First-principles data

Q: What does DFT (PBEsol) give for the (110) surface of Co2ZnSi [P4/mmm] (15.2 Å film)?
A: The surface formation energy is 2.19 J m⁻².